Computed values

At the DFT-PBEsol level, Nb6C2N (space group P312) shows a longitudinal acoustic velocity (polycrystalline average) of 7.375 km s⁻¹, a transverse elastic wave velocity in the polycrystal of 4.048 km s⁻¹ and a Debye temperature from elastic wave velocities of 563.5 K. According to DFT-r2SCAN, Hf4Nb4ZnIn (space group Cmmm) has a longitudinal acoustic velocity (polycrystalline average) of 4.306 km s⁻¹, a transverse elastic wave velocity in the polycrystal of 2.205 km s⁻¹ and a Debye temperature from elastic wave velocities of 272.9 K. According to DFT-PBEsol, Cs2RbNbSe3Te (space group Cm) has a longitudinal acoustic velocity (polycrystalline average) of 2.100 km s⁻¹, a transverse elastic wave velocity in the polycrystal of 1.026 km s⁻¹ and a Debye temperature from elastic wave velocities of 101.3 K. At the PET-MAD-S 1.6 (machine-learned potential) level, Rh7Ir (space group Fm-3m) shows a longitudinal acoustic velocity (polycrystalline average) of 5.794 km s⁻¹, a transverse elastic wave velocity in the polycrystal of 3.376 km s⁻¹ and a Debye temperature from elastic wave velocities of 464.7 K. At the DFT-PBEsol level, YLaMg (space group I4mm) shows a longitudinal acoustic velocity (polycrystalline average) of 3.842 km s⁻¹, a transverse elastic wave velocity in the polycrystal of 2.276 km s⁻¹ and a Debye temperature from elastic wave velocities of 242.8 K. According to MACE-MPA-0 (machine-learned potential), GaMn2Nb (space group Fm-3m) has a longitudinal acoustic velocity (polycrystalline average) of 6.057 km s⁻¹, a transverse elastic wave velocity in the polycrystal of 3.357 km s⁻¹ and a Debye temperature from elastic wave velocities of 459.8 K. According to DFT-PBEsol, Al3TaTi2 (space group Pmmm) has a longitudinal acoustic velocity (polycrystalline average) of 6.175 km s⁻¹, a transverse elastic wave velocity in the polycrystal of 3.511 km s⁻¹ and a Debye temperature from elastic wave velocities of 461.6 K. According to DFT-r2SCAN, HfTi2Ir9 (space group P-3m1) has a longitudinal acoustic velocity (polycrystalline average) of 5.380 km s⁻¹, a transverse elastic wave velocity in the polycrystal of 3.035 km s⁻¹ and a Debye temperature from elastic wave velocities of 410.5 K. At the DFT-PBEsol level, GaNi4Y (space group Cmmm) shows a longitudinal acoustic velocity (polycrystalline average) of 5.649 km s⁻¹, a transverse elastic wave velocity in the polycrystal of 3.020 km s⁻¹ and a Debye temperature from elastic wave velocities of 420.9 K. At the PET-OMAD-S (machine-learned potential) level, NaRbTe (space group F-43m) shows a longitudinal acoustic velocity (polycrystalline average) of 2.408 km s⁻¹, a transverse elastic wave velocity in the polycrystal of 0.878 km s⁻¹ and a Debye temperature from elastic wave velocities of 85.49 K. According to DFT-PBEsol, GaAl2Pt3Y6 (space group C2) has a longitudinal acoustic velocity (polycrystalline average) of 3.990 km s⁻¹, a transverse elastic wave velocity in the polycrystal of 1.924 km s⁻¹ and a Debye temperature from elastic wave velocities of 228.3 K. At the DFT-PBEsol level, Au6VTa (space group Cmmm) shows a longitudinal acoustic velocity (polycrystalline average) of 3.798 km s⁻¹, a transverse elastic wave velocity in the polycrystal of 1.719 km s⁻¹ and a Debye temperature from elastic wave velocities of 226.0 K. According to HISS+SOC, Li4Cs2Br5Cl (space group I-42m) has a longitudinal acoustic velocity (polycrystalline average) of 3.017 km s⁻¹, a transverse elastic wave velocity in the polycrystal of 1.632 km s⁻¹ and a Debye temperature from elastic wave velocities of 176.7 K. According to DFT-PBEsol, GaIn5As3PSb2 (space group P1) has a longitudinal acoustic velocity (polycrystalline average) of 3.984 km s⁻¹, a transverse elastic wave velocity in the polycrystal of 2.145 km s⁻¹ and a Debye temperature from elastic wave velocities of 232.9 K. According to SevenNet-0 (machine-learned potential), TaTiBa2O6 (space group Fm-3m) has a longitudinal acoustic velocity (polycrystalline average) of 5.986 km s⁻¹, a transverse elastic wave velocity in the polycrystal of 3.313 km s⁻¹ and a Debye temperature from elastic wave velocities of 459.0 K. At the DFT-PBEsol level, InAg3La2 (space group Cm) shows a longitudinal acoustic velocity (polycrystalline average) of 3.290 km s⁻¹, a transverse elastic wave velocity in the polycrystal of 1.491 km s⁻¹ and a Debye temperature from elastic wave velocities of 173.2 K. According to DFT-PBEsol, AlSb (aluminum antimonide) (space group Cmcm) has a longitudinal acoustic velocity (polycrystalline average) of 4.254 km s⁻¹, a transverse elastic wave velocity in the polycrystal of 2.363 km s⁻¹ and a Debye temperature from elastic wave velocities of 275.9 K. In the lab, AlSb (F-43m) shows a longitudinal speed of sound of 4.85 km/s (298 K), a transverse speed of sound of 2.84 km/s and a Debye temperature of 292 K (referred to 0 K). At the MACE-MPA-0 (machine-learned potential) level, ordered In0.75Ga0.25As0.5Sb0.25P0.25 (space group C2) shows a longitudinal acoustic velocity (polycrystalline average) of 4.011 km s⁻¹, a transverse elastic wave velocity in the polycrystal of 2.112 km s⁻¹ and a Debye temperature from elastic wave velocities of 229.6 K. At the DFT-r2SCAN level, ZnMn (space group P4/mmm) (on the lattice of MnAl) shows a longitudinal acoustic velocity (polycrystalline average) of 4.131 km s⁻¹, a transverse elastic wave velocity in the polycrystal of 2.819 km s⁻¹ and a Debye temperature from elastic wave velocities of 384.8 K. At the DFT-PBEsol level, GaB2P3 (space group Imm2) shows a longitudinal acoustic velocity (polycrystalline average) of 8.629 km s⁻¹, a transverse elastic wave velocity in the polycrystal of 5.341 km s⁻¹ and a Debye temperature from elastic wave velocities of 727.9 K. At the PET-OMAD-S (machine-learned potential) level, InIrZrMg (space group F-43m) shows a longitudinal acoustic velocity (polycrystalline average) of 4.388 km s⁻¹, a transverse elastic wave velocity in the polycrystal of 2.048 km s⁻¹ and a Debye temperature from elastic wave velocities of 263.4 K. At the DFT-PBEsol level, Pt2Zn5Au (space group I4/mmm) shows a longitudinal acoustic velocity (polycrystalline average) of 3.895 km s⁻¹, a transverse elastic wave velocity in the polycrystal of 1.737 km s⁻¹ and a Debye temperature from elastic wave velocities of 239.8 K. According to EAM (force field), Ti2WNi (space group Fm-3m) has a longitudinal acoustic velocity (polycrystalline average) of 4.963 km s⁻¹, a transverse elastic wave velocity in the polycrystal of 2.301 km s⁻¹ and a Debye temperature from elastic wave velocities of 307.7 K. At the MACE-MPA-0 (machine-learned potential) level, In3U (space group Pm-3m) (remark: not the ground state) shows a longitudinal acoustic velocity (polycrystalline average) of 3.553 km s⁻¹, a transverse elastic wave velocity in the polycrystal of 2.087 km s⁻¹ and a Debye temperature from elastic wave velocities of 235.3 K. Measurements on it find a Debye temperature of 174 K (AuCu3 type, powder, 0 K, calorimetric, approximate, not corrected for antiferromagnetic contribution, low-temperature specific heat).